{"formula": "Ba2Mn2Bi2O (barium manganese bismuth oxide)", "sg": "P63/mmc", "xc": "r2SCAN+rVV10", "bulk modulus B [GPa]": 45}
{"formula": "CrIr5 intermetallic", "sg": "P-62m", "xc": "SevenNet-l3i5 (machine-learned potential)", "bulk modulus B [GPa]": 328}